First-principles data

## Sc4RhZn2Ga in R-3m
DFT (r2SCAN) results
interband part of Im ε(ω) at a photon energy of 3 eV: 14
interband part of Im ε(ω) at a photon energy of 5 eV: 9.0

## Ga<sub>8</sub>Pd<sub>3</sub>Y<sub>3</sub> in C2/m
DFT (r2SCAN) results
Y-4d N(E<sub>F</sub>) per eV per Y atom: 0.52
Pd-4d N(E<sub>F</sub>) per eV per Pd atom: 0.19
Ga-4s N(E<sub>F</sub>) per eV per Ga atom: 0.037
Ga-4p N(E<sub>F</sub>) per eV per Ga atom: 0.22